Calculations on the Ima2 Sr2In2O5(100)/Pbam PbZrO3(001) interface with r²SCAN+rVV10 yield a shortest distance across of 1.95 Å.
Calculations on MgSiAsP (space group I212121, No. 24) with HSE06 yield a calculated least direct gap of 1.89 eV and a calculated band gap with spin-orbit coupling of 1.86 eV.
With r²SCAN+rVV10, we obtain for a self-trapped hole in Ba2SrAs4 (space group Fdd2) (remark: no self-trapped carrier was found) a trapping energy of 0.00 eV.
Calculations on ZrSi2O6 (space group C2/c, No. 15) with r2SCAN yield a volume of 13.3 Å³/atom.
Calculations on Sc6PdIn5 (space group Cmmm, No. 65) with r2SCAN yield a field gradient Vzz (Pd) of 0.78 ×10²¹ V/m², a field gradient's asymmetry (Pd) of 0.16, a quadrupole coupling size (Pd) of 12.5 MHz and a highest NQR line (Pd) of 3.73 MHz.
Calculations on GdGa2 (space group P6/mmm, No. 191) with PBEsol yield a net moment of 2.38 μB/atom.
With r2SCAN, we obtain for Rb3La3PuO8 (space group R-3m) a magnetisation of 0.15 T.
With r2SCAN, we obtain for Mn2InCr3Se8 (space group R-3m, No. 166) a mean electron mass of 0.32 m_e.